DFT-r2SCAN gives Y₂PdSi₃ (Imm2) a distance to the convex hull of 56 meV atom⁻¹, a cohesion energy of 5.30 eV atom⁻¹, an electronic DOS g(EF) of 0.48 per eV per atom, a γ_band of 6.72 mJ/(mol K²) and a mass density of 5.26 g/cc.

DFT-r2SCAN gives BaNiSn₂ (Cmmm) a distance to the convex hull of 59 meV atom⁻¹, a cohesion energy of 3.79 eV atom⁻¹, an electronic DOS g(EF) of 0.58 per eV per atom, a γ_band of 5.48 mJ/(mol K²), a mass density of 6.82 g/cc and a ΔEf with SOC of -0.488 eV atom⁻¹.

r²SCAN+rVV10 predicts that K₂Np₂PuS₆ (C2/m) has a distance to the convex hull of 32 meV atom⁻¹, a cohesion energy of 5.00 eV atom⁻¹, an electronic DOS g(EF) of 0.24 per eV per atom, a γ_band of 6.2 mJ/(mol K²), a mass density of 5.19 g/cc and a ΔEf with SOC of -1.892 eV atom⁻¹.

DFT-r2SCAN predicts that L10 PtZn has a distance to the convex hull of 40 meV atom⁻¹, a cohesion energy of 4.17 eV atom⁻¹, an electronic DOS g(EF) of 0.29 per eV per atom, a γ_band of 1.36 mJ/(mol K²), a mass density of 15.28 g/cc and a ΔEf with SOC of -0.556 eV atom⁻¹.

DFT-r2SCAN gives HfNb3V8 (P3m1) a distance to the convex hull of 6 meV atom⁻¹, a cohesion energy of 5.29 eV atom⁻¹, an electronic DOS g(EF) of 1.26 per eV per atom, a γ_band of 35.6 mJ/(mol K²), a mass density of 7.82 g/cc and a ΔEf with SOC of -0.043 eV atom⁻¹.

DFT-r2SCAN gives FeRu₆P₄ (P6̄m2) a distance to the convex hull of 64 meV atom⁻¹, a cohesion energy of 5.53 eV atom⁻¹, an electronic DOS g(EF) of 0.36 per eV per atom, a γ_band of 9.2 mJ/(mol K²) and a mass density of 8.86 g/cc.

DFT-r2SCAN predicts that Ba₂Zn₅Si (Cmcm) has a distance to the convex hull of 105 meV atom⁻¹, a cohesion energy of 2.24 eV atom⁻¹, an electronic DOS g(EF) of 0.55 per eV per atom, a γ_band of 10.32 mJ/(mol K²) and a mass density of 5.60 g/cc.

DFT-r2SCAN predicts that Ca₃Rh₄In₄ (I4̄3m) has a distance to the convex hull of 67 meV atom⁻¹, a cohesion energy of 3.95 eV atom⁻¹, an electronic DOS g(EF) of 0.45 per eV per atom, a γ_band of 11.7 mJ/(mol K²) and a mass density of 6.41 g/cc.

DFT-r2SCAN predicts that ScNiPt₄Ga₂ (P4/mmm) has a distance to the convex hull of 82 meV atom⁻¹, a cohesion energy of 5.40 eV atom⁻¹, an electronic DOS g(EF) of 0.36 per eV per atom, a γ_band of 6.80 mJ/(mol K²), a mass density of 14.46 g/cc and a ΔEf with SOC of -0.738 eV atom⁻¹.

DFT-r2SCAN gives Y₃Pd₄ (R3̄) a distance to the convex hull of 0.0 meV atom⁻¹, a cohesion energy of 5.04 eV atom⁻¹, an electronic DOS g(EF) of 0.39 per eV per atom, a γ_band of 6.37 mJ/(mol K²) and a mass density of 7.98 g/cc.

DFT-r2SCAN gives Hf₃Ir₂Au₃ (P6̄2m) a distance to the convex hull of 19 meV atom⁻¹, a cohesion energy of 6.21 eV atom⁻¹, an electronic DOS g(EF) of 0.47 per eV per atom, a γ_band of 8.88 mJ/(mol K²), a mass density of 17.17 g/cc and a ΔEf with SOC of -0.772 eV atom⁻¹.

DFT-r2SCAN predicts that Hf₂MnB₂ (P4/mbm) has a distance to the convex hull of 63 meV atom⁻¹, a cohesion energy of 6.30 eV atom⁻¹, an electronic DOS g(EF) of 0.28 per eV per atom, a γ_band of 3.30 mJ/(mol K²), a mass density of 11.71 g/cc and a ΔEf with SOC of -0.641 eV atom⁻¹.

DFT-r2SCAN gives La₂Ni₃ZnSb₄ (P4̄m2) a distance to the convex hull of 82 meV atom⁻¹, a cohesion energy of 4.03 eV atom⁻¹, an electronic DOS g(EF) of 0.38 per eV per atom, a γ_band of 9.0 mJ/(mol K²), a mass density of 7.97 g/cc and a ΔEf with SOC of -0.682 eV atom⁻¹.

DFT-r2SCAN predicts that Sc₄AuSbO (Cmcm) has a distance to the convex hull of 71 meV atom⁻¹, a cohesion energy of 5.09 eV atom⁻¹, an electronic DOS g(EF) of 0.35 per eV per atom, a γ_band of 5.74 mJ/(mol K²), a mass density of 6.32 g/cc and a ΔEf with SOC of -1.542 eV atom⁻¹.

DFT-r2SCAN predicts that Hf₄Fe₃Rh (Pmmm) has a distance to the convex hull of 45 meV atom⁻¹, a cohesion energy of 5.95 eV atom⁻¹, an electronic DOS g(EF) of 0.43 per eV per atom, a γ_band of 8.08 mJ/(mol K²), a mass density of 12.77 g/cc and a ΔEf with SOC of -0.350 eV atom⁻¹.

DFT-r2SCAN gives Y₄Rh₃In (P4/mmm) a distance to the convex hull of 93 meV atom⁻¹, a cohesion energy of 5.14 eV atom⁻¹, an electronic DOS g(EF) of 0.55 per eV per atom, a γ_band of 10.40 mJ/(mol K²) and a mass density of 7.50 g/cc.